Bi1 O6 Te1 Y1 (space group P-31c, no. 163), p-type transport | r²SCAN with spin–orbit coupling | Seebeck coefficient at 900 K (doping 1e+18 per cm³): 590 μV/K | Seebeck coefficient at 900 K (doping 1e+19 per cm³): 393 μV/K | Seebeck coefficient at 900 K (doping 1e+20 per cm³): 212 μV/K | Seebeck coefficient at 900 K (doping 1e+21 per cm³): 92 μV/K
PbSb2O6-type CaSb2O6 (space group P-31m), holes | HSE06 with spin–orbit coupling (remark: The holes are so heavy that they may hop rather than move in bands, which the calculation assumes) | Seebeck coefficient at 900 K (doping 1e+18 per cm³): 901 μV/K | Seebeck coefficient at 900 K (doping 1e+19 per cm³): 703 μV/K | Seebeck coefficient at 900 K (doping 1e+20 per cm³): 504 μV/K | Seebeck coefficient at 900 K (doping 1e+21 per cm³): 307 μV/K
diiridium trisulfide (space group Pbcn, no. 60), n-type carriers | r²SCAN with spin–orbit coupling (remark: The undoped crystal's own electrons and holes change the coefficient by 10 μV/K or more up to 10¹⁹ per cm³ at 900 K, and the second set's often at heavier doping and lower temperature too. Those values hang on the gap, and on giving electrons and holes the same relaxation time. r2SCAN usually makes a gap too narrow) | Seebeck coefficient at 900 K (doping 1e+18 per cm³): -344 μV/K | Seebeck coefficient at 900 K (doping 1e+19 per cm³): -595 μV/K | Seebeck coefficient at 900 K (doping 1e+20 per cm³): -408 μV/K | Seebeck coefficient at 900 K (doping 1e+21 per cm³): -213 μV/K
ordered Mg₀.₂₅Zn₀.₇₅Se (space group P-43m, no. 215), p-type transport | r²SCAN with spin–orbit coupling | Seebeck coefficient at 900 K (doping 1e+18 per cm³): 698 μV/K | Seebeck coefficient at 900 K (doping 1e+19 per cm³): 500 μV/K | Seebeck coefficient at 900 K (doping 1e+20 per cm³): 307 μV/K | Seebeck coefficient at 900 K (doping 1e+21 per cm³): 146 μV/K
F6 Hf1 Mg1 (space group R-3, no. 148), p-type transport | r²SCAN with spin–orbit coupling (remark: The holes are so heavy that they may hop rather than move in bands, which the calculation assumes) | Seebeck coefficient at 900 K (doping 1e+18 per cm³): 921 μV/K | Seebeck coefficient at 900 K (doping 1e+19 per cm³): 723 μV/K | Seebeck coefficient at 900 K (doping 1e+20 per cm³): 524 μV/K | Seebeck coefficient at 900 K (doping 1e+21 per cm³): 326 μV/K
K2NiF4-type Ca2SiO4 (space group I4/mmm), holes | r²SCAN with spin–orbit coupling | Seebeck coefficient at 900 K (doping 1e+18 per cm³): 789 μV/K | Seebeck coefficient at 900 K (doping 1e+19 per cm³): 591 μV/K | Seebeck coefficient at 900 K (doping 1e+20 per cm³): 394 μV/K | Seebeck coefficient at 900 K (doping 1e+21 per cm³): 205 μV/K
ordered ZnSe₀.₂S₀.₈ (space group I-4m2, no. 119), p-type transport | r²SCAN with spin–orbit coupling | Seebeck coefficient at 900 K (doping 1e+18 per cm³): 720 μV/K | Seebeck coefficient at 900 K (doping 1e+19 per cm³): 523 μV/K | Seebeck coefficient at 900 K (doping 1e+20 per cm³): 329 μV/K | Seebeck coefficient at 900 K (doping 1e+21 per cm³): 156 μV/K
Ca4V2O9 (space group P-3c1), holes | HSE06 with spin–orbit coupling (remark: The holes are so heavy that they may hop rather than move in bands, which the calculation assumes) | Seebeck coefficient at 900 K (doping 1e+18 per cm³): 889 μV/K | Seebeck coefficient at 900 K (doping 1e+19 per cm³): 690 μV/K | Seebeck coefficient at 900 K (doping 1e+20 per cm³): 492 μV/K | Seebeck coefficient at 900 K (doping 1e+21 per cm³): 292 μV/K
Li1 O2 Tb1 (space group Pnma, no. 62), p-type transport | r²SCAN with spin–orbit coupling (remark: The holes are so heavy that they may hop rather than move in bands, which the calculation assumes) | Seebeck coefficient at 900 K (doping 1e+18 per cm³): 895 μV/K | Seebeck coefficient at 900 K (doping 1e+19 per cm³): 697 μV/K | Seebeck coefficient at 900 K (doping 1e+20 per cm³): 498 μV/K | Seebeck coefficient at 900 K (doping 1e+21 per cm³): 300 μV/K
Hf3 N2 O3 (space group Cmc2₁, no. 36), p-type transport | HSE06 with spin–orbit coupling | Seebeck coefficient at 900 K (doping 1e+18 per cm³): 800 μV/K | Seebeck coefficient at 900 K (doping 1e+19 per cm³): 602 μV/K | Seebeck coefficient at 900 K (doping 1e+20 per cm³): 404 μV/K | Seebeck coefficient at 900 K (doping 1e+21 per cm³): 206 μV/K
rhombohedral dibismuth triselenide, p-type transport | r²SCAN with spin–orbit coupling (remark: The undoped crystal's own electrons and holes change the coefficient by 10 μV/K or more up to 10¹⁸ per cm³ at 300 K, up to 10¹⁹ at 600 K and up to 10²⁰ at 900 K, and the second set's often at heavier doping and lower temperature too. Those values, of which some even have their sign reversed, hang on the gap, and on giving electrons and holes the same relaxation time. r2SCAN usually makes a gap too narrow. HSE06 gives these bands a gap of 0.09 eV) | Seebeck coefficient at 900 K (doping 1e+20 per cm³): 246 μV/K | Seebeck coefficient at 900 K (doping 1e+21 per cm³): 145 μV/K
bismuth oxysulphide (space group Pnnm, no. 58), n-type carriers | HSE06 with spin–orbit coupling | Seebeck coefficient at 900 K (doping 1e+18 per cm³): -466 μV/K | Seebeck coefficient at 900 K (doping 1e+19 per cm³): -274 μV/K | Seebeck coefficient at 900 K (doping 1e+20 per cm³): -122 μV/K
Ag2 Ba1 Se2 (space group P-3m1, no. 164), n-type carriers | r²SCAN with spin–orbit coupling | Seebeck coefficient at 900 K (doping 1e+18 per cm³): -408 μV/K | Seebeck coefficient at 900 K (doping 1e+19 per cm³): -220 μV/K | Seebeck coefficient at 900 K (doping 1e+20 per cm³): -83 μV/K
Sb2 Se1 Te2 (space group R3m, no. 160), n-type carriers | HSE06 with spin–orbit coupling | Seebeck coefficient at 900 K (doping 1e+19 per cm³): -189 μV/K | Seebeck coefficient at 900 K (doping 1e+20 per cm³): -201 μV/K | Seebeck coefficient at 900 K (doping 1e+21 per cm³): -117 μV/K
Pt1 Si1 Ti1 (space group Pnma, no. 62), n-type carriers | HSE06 with spin–orbit coupling | Seebeck coefficient at 900 K (doping 1e+18 per cm³): 4 μV/K | Seebeck coefficient at 900 K (doping 1e+19 per cm³): 3 μV/K | Seebeck coefficient at 900 K (doping 1e+20 per cm³): -5 μV/K | Seebeck coefficient at 900 K (doping 1e+21 per cm³): -47 μV/K
Ag2 Hg1 S1 Sn1 Te3 (space group Cm, no. 8), p-type transport | HSE06 with spin–orbit coupling | Seebeck coefficient at 900 K (doping 1e+18 per cm³): -80 μV/K | Seebeck coefficient at 900 K (doping 1e+19 per cm³): 366 μV/K | Seebeck coefficient at 900 K (doping 1e+20 per cm³): 262 μV/K | Seebeck coefficient at 900 K (doping 1e+21 per cm³): 126 μV/K
Cu2 Se3 Sn1 Te1 Zn1 (space group Cm, no. 8), p-type transport | r²SCAN with spin–orbit coupling (remark: The undoped crystal's own electrons and holes change the coefficient by 10 μV/K or more up to 10¹⁹ per cm³ at 300 K, up to 10²⁰ at 600 K and up to 10²⁰ at 900 K, and the second set's often at heavier doping and lower temperature too. Those values, of which some even have their sign reversed, hang on the overlap, and on giving electrons and holes the same relaxation time. r2SCAN can close a real gap. HSE06 gives these bands a gap of 0.48 eV) | Seebeck coefficient at 900 K (doping 1e+18 per cm³): -37 μV/K | Seebeck coefficient at 900 K (doping 1e+19 per cm³): -23 μV/K | Seebeck coefficient at 900 K (doping 1e+20 per cm³): 108 μV/K | Seebeck coefficient at 900 K (doping 1e+21 per cm³): 139 μV/K
O5 Sn2 Zn1 (space group Cmcm, no. 63), p-type transport | HSE06 with spin–orbit coupling | Seebeck coefficient at 900 K (doping 1e+18 per cm³): 782 μV/K | Seebeck coefficient at 900 K (doping 1e+19 per cm³): 584 μV/K | Seebeck coefficient at 900 K (doping 1e+20 per cm³): 385 μV/K | Seebeck coefficient at 900 K (doping 1e+21 per cm³): 185 μV/K
ordered InTe₀.₅S₂.₅ (space group P1, no. 1), n-type carriers | HSE06 with spin–orbit coupling | Seebeck coefficient at 900 K (doping 1e+18 per cm³): -694 μV/K | Seebeck coefficient at 900 K (doping 1e+19 per cm³): -496 μV/K | Seebeck coefficient at 900 K (doping 1e+20 per cm³): -301 μV/K | Seebeck coefficient at 900 K (doping 1e+21 per cm³): -121 μV/K
Ca1 Cu1 F1 S1 (space group P4/nmm, no. 129), n-type carriers | HSE06 with spin–orbit coupling | Seebeck coefficient at 900 K (doping 1e+18 per cm³): -513 μV/K | Seebeck coefficient at 900 K (doping 1e+19 per cm³): -317 μV/K | Seebeck coefficient at 900 K (doping 1e+20 per cm³): -141 μV/K
Ba1 O3 Pd1 Sr1 (space group C2/m, no. 12), n-type carriers | HSE06 with spin–orbit coupling | Seebeck coefficient at 900 K (doping 1e+18 per cm³): -702 μV/K | Seebeck coefficient at 900 K (doping 1e+19 per cm³): -504 μV/K | Seebeck coefficient at 900 K (doping 1e+20 per cm³): -306 μV/K | Seebeck coefficient at 900 K (doping 1e+21 per cm³): -115 μV/K
As1 S3 Si1 (space group C2/m, no. 12), p-type transport | r²SCAN with spin–orbit coupling | Seebeck coefficient at 900 K (doping 1e+18 per cm³): 737 μV/K | Seebeck coefficient at 900 K (doping 1e+19 per cm³): 538 μV/K | Seebeck coefficient at 900 K (doping 1e+20 per cm³): 340 μV/K | Seebeck coefficient at 900 K (doping 1e+21 per cm³): 147 μV/K
ordered Mg₀.₅Zn₀.₅Te (space group Cm, no. 8), n-type carriers | HSE06 with spin–orbit coupling | Seebeck coefficient at 900 K (doping 1e+18 per cm³): -463 μV/K | Seebeck coefficient at 900 K (doping 1e+19 per cm³): -278 μV/K | Seebeck coefficient at 900 K (doping 1e+20 per cm³): -154 μV/K
cubic trisodium bismuthide, n-type carriers | r²SCAN with spin–orbit coupling (remark: The undoped crystal's own electrons and holes change the coefficient by 10 μV/K or more up to 10¹⁸ per cm³ at 300 K, up to 10¹⁸ at 600 K and up to 10¹⁹ at 900 K, and the second set's often at heavier doping and lower temperature too. Those values hang on the gap, and on giving electrons and holes the same relaxation time. r2SCAN can close a real gap. HSE06 gives these bands no gap) | Seebeck coefficient at 900 K (doping 1e+18 per cm³): -86 μV/K | Seebeck coefficient at 900 K (doping 1e+19 per cm³): -111 μV/K | Seebeck coefficient at 900 K (doping 1e+20 per cm³): -131 μV/K